Computed values

PET-OMAD-S (machine-learned potential) predicts that ordered BaSe0.5Te0.5 in R-3m has a lowest optical phonon frequency at Γ (imaginary shown as negative) of 72.96 cm-1, a direction-averaged CLTE at 300 K of 15.81 ×10⁻⁶ K⁻¹, a thermodynamic Grüneisen parameter γ_th at 300 K of 1.507, a C_p(300 K) of 50.18 J/(mol K) and an entropy S at T = 298.15 K of 97.08 J/(mol K). GGA-PBEsol predicts that B2PBi in R3m has a lowest optical phonon frequency at Γ (imaginary shown as negative) of 122.7 cm-1, a direction-averaged CLTE at 300 K of 5.161 ×10⁻⁶ K⁻¹, an α_⊥c(300 K) of 5.258 ×10⁻⁶ K⁻¹, a linear expansion coefficient α_∥c at 300 K of 4.966 ×10⁻⁶ K⁻¹, a thermodynamic Grüneisen parameter γ_th at 300 K of 0.917 and a C_p(300 K) of 72.40 J/(mol K). GGA-PBEsol gives Cu2YSi2 in I4/mmm a lowest optical phonon frequency at Γ (imaginary shown as negative) of 120.2 cm-1, a direction-averaged CLTE at 300 K of 11.01 ×10⁻⁶ K⁻¹, a thermodynamic Grüneisen parameter γ_th at 300 K of 1.715, a C_p(300 K) of 114.55 J/(mol K) and an entropy S at T = 298.15 K of 139.35 J/(mol K). PET-OMAD-S (machine-learned potential) predicts that TiSiO4 in P2/c has a lowest optical phonon frequency at Γ (imaginary shown as negative) of 172.9 cm-1, a direction-averaged CLTE at 300 K of 5.842 ×10⁻⁶ K⁻¹, a thermodynamic Grüneisen parameter γ_th at 300 K of 1.421, a C_p(300 K) of 101.10 J/(mol K) and an entropy S at T = 298.15 K of 73.74 J/(mol K).